{"compound": "In8As7P", "space_group": "F-43m", "system": "P vacancy, in the growth that favours it most", "method": "r2SCAN+rVV10 with HSE06 band edges", "remark": "further charges may be stable", "E_f(q = +1, EF = E_VBM) [eV]": 1.48, "E_f(q = 0, EF = E_VBM) [eV]": 2.00}
{"compound": "CdGeN2", "space_group": "Pna21", "system": "Ge on Cd's site, in equilibrium with the phases into which the crystal would decompose", "method": "r2SCAN with HSE06 band edges", "remark": "further charges may be stable", "E_f(q = +2, EF = E_VBM) [eV]": -2.77, "E_f(q = 0, EF = E_VBM) [eV]": 1.67}
{"compound": "Cu1 O1 Sb1 Se2 Sr1", "space_group": "P2₁/m", "system": "F_O, at the chemical potential limit most favorable to the defect", "method": "r2SCAN with HSE06 band edges", "E_f(q = 0, EF = E_VBM) [eV]": 1.40, "E_f(q = -1, EF = E_VBM) [eV]": 2.89}
{"compound": "clinoenstatite (magnesium metasilicate)", "space_group": "P2₁/c", "system": "Al_Mg, Wyckoff site 4e at 0.25, 0.65, 0.47, growth conditions giving the lowest defect formation energy", "method": "r2SCAN with HSE06 band edges", "E_f(q = +1, EF = E_VBM) [eV]": -3.85, "E_f(q = -1, EF = E_VBM) [eV]": 8.13}
{"compound": "Bi1 Se3 Y1", "space_group": "P2₁/m", "system": "N_Se, Wyckoff site 2e at 0.98, 0.25, 0.66, growth conditions giving the lowest defect formation energy", "method": "r2SCAN+rVV10 with HSE06 band edges", "remark": "further charges may be stable", "E_f(q = +1, EF = E_VBM) [eV]": 2.90, "E_f(q = -1, EF = E_VBM) [eV]": 3.07}
{"compound": "palladium(II) selenate", "space_group": "C2/c", "system": "Hᵢ, chemical potential limit: equilibrium with host decomposition phases", "method": "r2SCAN with HSE06 band edges", "E_f(q = +1, EF = E_VBM) [eV]": 0.16, "E_f(q = -1, EF = E_VBM) [eV]": 2.81}
{"compound": "dicalcium stannide", "space_group": "Pnma", "system": "V_Sn, at the chemical potential limit most favorable to the defect", "method": "r2SCAN with HSE06 band edges", "remark": "further charges may be stable", "E_f(q = +2, EF = E_VBM) [eV]": 0.48, "E_f(q = +1, EF = E_VBM) [eV]": 0.46, "E_f(q = 0, EF = E_VBM) [eV]": 0.78}
{"compound": "palmierite-type barium orthovanadate", "system": "C_O, growth environment most conducive to this defect, lattice site 6c (0, 0, 0.33)", "method": "r2SCAN with HSE06 band edges", "E_f(q = +3, EF = E_VBM) [eV]": -4.96, "E_f(q = +1, EF = E_VBM) [eV]": 0.36, "E_f(q = 0, EF = E_VBM) [eV]": 3.87, "E_f(q = -1, EF = E_VBM) [eV]": 7.36, "E_f(q = -2, EF = E_VBM) [eV]": 11.30}